First-principles data

Crystal	Symmetry	Theory	Magnitude of d$_{33}$ along [001] [pC/N]
Zn$_{2}$SiO$_{4}$	I$\bar{4}$2m	r²SCAN, for one domain at 0 K	0.0